Task: estimate the PET-OMat-S (machine-learned potential) result for monoclinic SnPbS₄ in P2₁/c (remark: doubtful: the cell and its end members may not have kept one structure).
Answer: E_mix (ref. PbS₂ and SnS₂, both Pa3̄) 0.416 meV/atom